DFT results

Crystal & Space group & Theory & Remark & Result \\
\hline
CaBi₂Cu₂O₄Te₂ & No. 139 & r²SCAN+rVV10 & - & width of the hyperbolic frequency range 0.21 eV; average imaginary part of the interband relative permittivity (800–2500 nm) 10 \\
CoGa₃/GaAs(001) Schottky contact & - & r²SCAN with HSE06 band edges & this method failed its lab check & Schottky barrier height for electrons 0.49 eV; Schottky barrier height for holes 0.74 eV \\
Ba₃AgGa₂ & No. 65 & r2SCAN & - & principal EFG component Vzz at the Ag site -2.18 ×10²¹ V/m²; ηQ(Ag) 0.85; principal EFG component Vzz at the Ga site -1.32 ×10²¹ V/m²; ηQ(Ga) 0.48; absolute value of eQV_zz/h at the gallium nucleus 5.46 MHz; Ga NQR frequency ν_NQR (highest line) 2.83 MHz \\
RbLi₂PaBr₈ & No. 12 & r²SCAN with spin–orbit coupling & - & spin splitting of the valence band 0.00 meV; spin-splitting parameter α of the valence band 0.00 eV Å; conduction-band spin splitting 0.00 meV; spin-splitting coefficient αCB 0.00 eV Å \\
Tl₃Zn₂F₇ & No. 139 & r2SCAN & - & r2SCAN band gap without spin-orbit coupling 4.17 eV \\
hexagonal Laves phase HfFe₂ & - & r2SCAN & - & enthalpy of formation -0.24 eV per atom \\
LaGaTe₂ & No. 11 & AMSET without the carriers' screening of phonons (r²SCAN's bands fitted to HSE06's, with spin-orbit coupling) & - & ratio of POP to total scattering rate for holes in the pristine crystal at T = 600 K 98 %; thermoelectric power factor (PF) anisotropy ratio, best/worst axis, with hole doping optimized for the best axis (AMSET, T = 600 K) 4.2; doping-optimised p-type AMSET power factor along the most favourable axis at 600 K 18.4 μW/(cm K²); hole conductivity σp from AMSET (10¹⁹ holes/cm³, 600 K) 41 S/cm; hole mobility at p = 10¹⁹ cm⁻³ and 600 K (AMSET) 25 cm² V⁻¹ s⁻¹ \\
amorphous silicon-sulfur (18 at.% Si and 82 at.% S) & - & r²SCAN+D3 & a learned potential made the glass & calculated Eg excluding tail states 2.709 eV \\